Calculated properties

Within r²SCAN+rVV10, NaLuO2 in R-3m, No. 166 is found to have a density of 7.41 g/cm³, an energy above competing phases of -144 meV/atom and a cohesive energy of 5.97 eV/atom.
Within r²SCAN+rVV10, K2CeBr2Cl4 in C2/m is found to have a field gradient Vzz (Br) of 6.06 ×10²¹ V/m², a field gradient's asymmetry (Br) of 0.27, a quadrupole coupling size (Br) of 45.2 MHz, a highest NQR line (Br) of 22.9 MHz, a field gradient Vzz (Cl) of 2.20 ×10²¹ V/m² and a field gradient's asymmetry (Cl) of 0.31.
Within r²SCAN+rVV10 shifted to the HSE06 gap, Cu2O(SeO3)2 in Pba2, No. 32 is found to have a refractive index at 589 nm (along a) of 3.18, a refractive index at 589 nm (along b) of 2.90 and a refractive index at 589 nm (along c) of 2.64.
Sr2Pd6Cu3Ag in P-6m2, No. 187 was studied in MACE-MPA-0 (machine-learned potential), where its volume equals 18.7 Å³ per atom.
Cu2Co(AsO4)2 in P-1, No. 2 was studied in r²SCAN+U, where its nearest neighbours (As–O) equals 1.66 Å, its nearest neighbours (Cu–O) equals 1.93 Å and its nearest neighbours (Co–O) equals 1.98 Å.
Sr2UMoO6 in P21/c, No. 14 was studied in r²SCAN+U shifted to the HSE06 gap, where its theoretical onset above band gap equals 0.25 eV, its onset of direct absorption at 10 per μm equals 2.83 eV, its direct absorption at 589 nm equals 0.00 per μm and its efficiency of an ideal solar cell 0.5 μm thick by direct absorption equals 8.1 %.
InSnF4 in P-1, No. 2 was studied in DFT-r2SCAN, where its electrons per atom (filled shells, In 5s) equals 1.7, its band centre from the valence band top (filled shells, In 5s) equals -1.70 eV, its electrons per atom (filled shells, In 5p) equals 0.6, its band centre from the valence band top (filled shells, In 5p) equals -3.33 eV, its electrons per atom (filled shells, Sn 5s) equals 1.2 and its band centre from the valence band top (filled shells, Sn 5s) equals -5.49 eV.
Within DFT-r2SCAN, CsLi2(OH)3 in P21/m, No. 11 is found to have a field gradient Vzz (Cs) of 2.74 ×10²¹ V/m², a field gradient's asymmetry (Cs) of 0.98, a quadrupole coupling size (Cs) of 0.227 MHz, a highest NQR line (Cs) of 0.044 MHz, a field gradient Vzz (Li) of -0.136 ×10²¹ V/m² and a field gradient's asymmetry (Li) of 0.99.
Within r²SCAN+rVV10, NaAuThSe3 in Cmcm, No. 63 is found to have an energy above hull of 64 meV/atom, a cohesive energy of 4.58 eV/atom, a density of 7.43 g/cm³ and a formation energy with spin-orbit coupling of -1.346 eV/atom.
Within DFT-r2SCAN, ordered In0.6Ga0.2Al0.2P in Imm2, No. 44 is found to have a lowest optical phonon at the zone centre (negative if imaginary) of 59.09 cm⁻¹, a mean lattice thermal conductivity at 300 K of 32.27 W/(m K) and a mean lattice thermal conductivity at 300 K with a single isotope of each element of 32.59 W/(m K).
Within r²SCAN+rVV10, Pm-3m HoMg(111) with an I4/m Ti4O5(001) overlayer is found to have a work of separation of 2.07 J/m², a shortest distance across of 2.21 Å and a contact potential of -0.76 eV.
Within DFT-HSE06, hole carriers in SmN in Fm-3m, No. 225 is found to have a highest power factor over relaxation time (300 K) of 24 ×10¹⁰ W/(m K² s), a highest power factor over relaxation time (600 K) of 84 ×10¹⁰ W/(m K² s) and a highest power factor over relaxation time (900 K) of 160 ×10¹⁰ W/(m K² s).
ordered Sr0.5Ca2.5P2 in C2/m, No. 12 was studied in r²SCAN+rVV10 shifted to the HSE06 gap, where its theoretical onset above band gap equals 0.64 eV, its onset of direct absorption at 10 per μm equals 2.62 eV, its direct absorption at 589 nm equals 1.8 per μm and its efficiency of an ideal solar cell 0.5 μm thick by direct absorption equals 17.0 %.
Within DFT-r2SCAN, Gd15Bi16InO48 in R3, No. 146 is found to have a bulk modulus of 77 GPa.
La_Ca-Vac_F in cubic CaF2 was studied in DFT-HSE06 (remark: the host may rearrange around La_Ca(-2); some electrons of La_Ca(-2) may be the host's own; a lower state of La_Ca(-2) may be missing), where its binding energy (positive if they attract) (Fermi level at the conduction band's bottom) equals -0.06 eV.
Within r²SCAN+rVV10 with HSE06 band edges, ZrS2 monolayer supported on Ag(100) (remark: this method failed a lab check: a barrier's change between two contacts, against spectra) is found to have an electron barrier of 0.304 eV and a hole barrier of 1.68 eV.
Within DFT-HSE06, the (010) surface of Sn2Ge3S2Se3 in Cm (5.9 Å film) is found to have a theoretical smallest direct gap of 0.928 eV.
Within DFT-r2SCAN, ordered Hf0.75Ti0.25C in R-3m, No. 166 is found to have a theoretical band gap of 0.00 eV.
alpha-GeTe was studied in r²SCAN+rVV10, where its specific heat at 300 K equals 0.246 J/(g K).
Cs2KMoF6 in Fm-3m, No. 225 was studied in r²SCAN+U, where its magnetisation equals 0.18 T.
Within r²SCAN+rVV10 with HSE06 band edges, the Vac_Ag defect in Ag3SbSe2S2 in C2, No. 5 (4c site (0.22, 0.34, 0.27), most favorable growth conditions for this defect) is found to have a formation energy with Fermi level at valence band top (charge 0) of 1.02 eV and a formation energy with Fermi level at valence band top (charge -1) of 1.06 eV.
ordered Cs2Na0.25Li0.75Ge3As in R3, No. 146 was studied in DFT-r2SCAN, where its density equals 4.15 g/cm³, its energy above competing phases equals 20 meV/atom and its cohesive energy equals 2.86 eV/atom.
Within GW (G0W0@r²SCAN), BaAs2P in C2/m is found to have a theoretical band gap of 1.10 eV.
Ca8Pd2In in C2/m, No. 12 was studied in DFT-r2SCAN, where its reflectance (450 nm) equals 51 %, its reflectance (550 nm) equals 60 %, its reflectance (633 nm) equals 66 % and its reflectance (650 nm) equals 66 %.
Within DFT-r2SCAN, ZrCo5Zn7 in Imm2, No. 44 is found to have a mean Bader charge (Zr) of 1.61 e, a mean Bader charge (Co) of -0.27 e and a mean Bader charge (Zn) of -0.03 e.
CaLaPdGa in F-43m was studied in DFT-r2SCAN, where its wavelength (dip in reflectance) equals 660 nm and its reflectance (dip in reflectance) equals 42 %.
Within DFT-r2SCAN, La4InSi in P21/m, No. 11 is found to have a formation energy of -0.52 eV per atom.
LaY2Bi3 in Immm, No. 71 was studied in r²SCAN+rVV10, where its states at Fermi level with spin-orbit coupling equals 0.15 per eV per atom.
K6ZnCdH10 in I-42m (+2% biaxial strain in the (001) plane) was studied in HSE06@PBE, where its theoretical smallest direct gap equals 4.707 eV.
AgAl in P-6m2, No. 187 was studied in DFT-r2SCAN, where its formation energy equals -0.02 eV per atom.
GdVO4 in I41/amd, No. 141 (gap: HSE06, wavelength: 229, period: 92, width: 28, height: 138) was studied in r²SCAN with the gap of HSE06, with independent particles, where its film's refractive index n at 229 nm equals 2.93 and its film's extinction coefficient k at 229 nm equals 0.67.
Within HLE17, SrMgO4 in C2, No. 5 is found to have a mean electron effective mass of 1.77 electron masses.